| crystal | theory | unit cell volume [Å³] | number of formula units Z |
|---|---|---|---|
| wurtzite SiGe | DFT-PBEsol | 84.82 | 2 |